* tetragonal Ba₂Au₄In₃Sb (P4̄m2, #115): r2SCAN energy width ΔE of the hyperbolic window 0.00 eV, interband ε_2 averaged over 800–2500 nm 40
* orthorhombic VMo₂ (Cmcm, #63): r2SCAN energy width ΔE of the hyperbolic window 0.00 eV, interband ε_2 averaged over 800–2500 nm 50
* Sr3Ni4Ga2 (C2/m): r2SCAN energy width ΔE of the hyperbolic window 0.00 eV, interband ε_2 averaged over 800–2500 nm 30
* orthorhombic BaPtZn₄ (Pmma, #51): r2SCAN energy width ΔE of the hyperbolic window 0.00 eV, interband ε_2 averaged over 800–2500 nm 39
* La4YS4 (I4/m): r2SCAN+rVV10 energy width ΔE of the hyperbolic window 0.00 eV, interband ε_2 averaged over 800–2500 nm 26
* tetragonal Sc₃Au₂Ga (P4/mmm, #123): r2SCAN energy width ΔE of the hyperbolic window 0.00 eV, interband ε_2 averaged over 800–2500 nm 31
* hexagonal Mg₄Ni₂GaAl (P6̄m2, #187): r2SCAN energy width ΔE of the hyperbolic window 0.45 eV, interband ε_2 averaged over 800–2500 nm 22
* tetragonal Mg₂CuGa₈ (P4/mmm, #123): r2SCAN energy width ΔE of the hyperbolic window 0.00 eV, interband ε_2 averaged over 800–2500 nm 78
* orthorhombic NiCu₅Zn₂ (Pbam, #55): r2SCAN energy width ΔE of the hyperbolic window 0.00 eV, interband ε_2 averaged over 800–2500 nm 39
* monoclinic CoCu₂Al₈ (C2/m, #12): r2SCAN energy width ΔE of the hyperbolic window 0.00 eV, interband ε_2 averaged over 800–2500 nm 62
* orthorhombic Mg₆ZnGa₂ (Immm, #71): r2SCAN energy width ΔE of the hyperbolic window 0.00 eV, interband ε_2 averaged over 800–2500 nm 28
* Mo2MnGaN (P4/mmm): r2SCAN energy width ΔE of the hyperbolic window 0.00 eV, interband ε_2 averaged over 800–2500 nm 36